{"compound": "SrMgRhZn", "space_group": "R3m", "method": "r2SCAN", "field gradient Vzz (Sr) [×10²¹ V/m²]": -6.22, "field gradient's asymmetry (Sr)": 0.00, "quadrupole coupling size (Sr) [MHz]": 45.9, "highest NQR line (Sr) [MHz]": 7.65, "field gradient Vzz (Mg) [×10²¹ V/m²]": 1.95, "field gradient's asymmetry (Mg)": 0.00}
{"compound": "RbAgScBr₅", "space_group": "C2/c", "method": "r²SCAN+rVV10", "field gradient Vzz (Rb) [×10²¹ V/m²]": -3.31, "field gradient's asymmetry (Rb)": 0.73, "quadrupole coupling size (Rb) [MHz]": 10.7, "highest NQR line (Rb) [MHz]": 5.79, "field gradient Vzz (Ag) [×10²¹ V/m²]": 4.48, "field gradient's asymmetry (Ag)": 0.77}
{"compound": "CsCdCmTe₃", "space_group": "Cmcm", "method": "r²SCAN+rVV10", "field gradient Vzz (Cs) [×10²¹ V/m²]": 2.55, "field gradient's asymmetry (Cs)": 0.34, "quadrupole coupling size (Cs) [MHz]": 0.211, "highest NQR line (Cs) [MHz]": 0.045, "field gradient Vzz (Cd) [×10²¹ V/m²]": -5.43, "field gradient's asymmetry (Cd)": 0.31}
{"compound": "TlPbInBr₆", "space_group": "P3̄1c", "method": "r²SCAN+rVV10", "field gradient Vzz (Tl) [×10²¹ V/m²]": 0.83, "field gradient's asymmetry (Tl)": 0.00, "field gradient Vzz (Pb) [×10²¹ V/m²]": 5.16, "field gradient's asymmetry (Pb)": 0.00, "field gradient Vzz (In) [×10²¹ V/m²]": -0.43, "field gradient's asymmetry (In)": 0.00}
{"compound": "Y₂NiAg", "space_group": "P4/mmm", "method": "r2SCAN", "field gradient Vzz (Ag) [×10²¹ V/m²]": -1.31, "field gradient's asymmetry (Ag)": 0.00}
{"compound": "CaPdGa₂Si", "space_group": "Cmcm", "method": "r2SCAN", "field gradient Vzz (Ca) [×10²¹ V/m²]": -1.56, "field gradient's asymmetry (Ca)": 0.02, "quadrupole coupling size (Ca) [MHz]": 1.54, "highest NQR line (Ca) [MHz]": 0.331, "field gradient Vzz (Pd) [×10²¹ V/m²]": 5.92, "field gradient's asymmetry (Pd)": 0.24}
{"compound": "K₆VBr₈", "space_group": "Fm3̄m", "method": "r²SCAN+U+rVV10", "field gradient Vzz (K) [×10²¹ V/m²]": 1.25, "field gradient's asymmetry (K)": 0.59, "quadrupole coupling size (K) [MHz]": 1.82, "highest NQR line (K) [MHz]": 0.960, "field gradient Vzz (V) [×10²¹ V/m²]": 0.00}
{"compound": "Li5RhO4", "space_group": "P2/m", "method": "r2SCAN", "field gradient Vzz (Rh) [×10²¹ V/m²]": -7.77, "field gradient's asymmetry (Rh)": 0.08}
{"compound": "Sr₂Rh₃Ga", "space_group": "R3̄m", "method": "r2SCAN", "field gradient Vzz (Sr) [×10²¹ V/m²]": 1.69, "field gradient's asymmetry (Sr)": 0.00, "quadrupole coupling size (Sr) [MHz]": 12.5, "highest NQR line (Sr) [MHz]": 2.08, "field gradient Vzz (Rh) [×10²¹ V/m²]": -7.95, "field gradient's asymmetry (Rh)": 0.41}
{"compound": "Li₆CuF₁₂", "space_group": "R3̄", "method": "r2SCAN", "field gradient Vzz (Li) [×10²¹ V/m²]": -0.12, "field gradient's asymmetry (Li)": 0.61, "quadrupole coupling size (Li) [MHz]": 0.117, "highest NQR line (Li) [MHz]": 0.062, "field gradient Vzz (Cu) [×10²¹ V/m²]": 0.11, "field gradient's asymmetry (Cu)": 0.00}
{"compound": "Hf₄FeSi", "space_group": "P4/mcc", "method": "r2SCAN", "field gradient Vzz (Si) [×10²¹ V/m²]": 4.38, "field gradient's asymmetry (Si)": 0.00}
{"compound": "Zr₂VGe₂", "space_group": "P4/mbm", "method": "r2SCAN", "field gradient Vzz (Zr) [×10²¹ V/m²]": 1.93, "field gradient's asymmetry (Zr)": 0.36, "quadrupole coupling size (Zr) [MHz]": 8.20, "highest NQR line (Zr) [MHz]": 2.40, "field gradient Vzz (V) [×10²¹ V/m²]": -0.57, "field gradient's asymmetry (V)": 0.83}
{"compound": "In2Sn2Se5", "space_group": "C2/m", "method": "r²SCAN+rVV10", "field gradient Vzz (In) [×10²¹ V/m²]": -11.8, "field gradient's asymmetry (In)": 0.35, "quadrupole coupling size (In) [MHz]": 220, "highest NQR line (In) [MHz]": 36.3, "field gradient Vzz (Sn) [×10²¹ V/m²]": 1.12, "field gradient's asymmetry (Sn)": 0.34}
{"compound": "Sr₂PdAg₃Ga₄", "space_group": "P4̄m2", "method": "r2SCAN", "field gradient Vzz (Sr) [×10²¹ V/m²]": 0.39, "field gradient's asymmetry (Sr)": 0.07, "quadrupole coupling size (Sr) [MHz]": 2.86, "highest NQR line (Sr) [MHz]": 0.477, "field gradient Vzz (Pd) [×10²¹ V/m²]": 4.09, "field gradient's asymmetry (Pd)": 0.00}
{"compound": "SrZnS₂", "space_group": "Pnma", "method": "r2SCAN", "field gradient Vzz (Sr) [×10²¹ V/m²]": -3.73, "field gradient's asymmetry (Sr)": 0.92, "quadrupole coupling size (Sr) [MHz]": 27.5, "highest NQR line (Sr) [MHz]": 4.26, "field gradient Vzz (Zn) [×10²¹ V/m²]": -6.01, "field gradient's asymmetry (Zn)": 0.04}
{"compound": "YNiP₂", "space_group": "P4/nmm", "method": "r2SCAN", "field gradient Vzz (Y) [×10²¹ V/m²]": -1.96, "field gradient's asymmetry (Y)": 0.00, "field gradient Vzz (Ni) [×10²¹ V/m²]": 2.78, "field gradient's asymmetry (Ni)": 0.00, "quadrupole coupling size (Ni) [MHz]": 10.9, "highest NQR line (Ni) [MHz]": 5.44}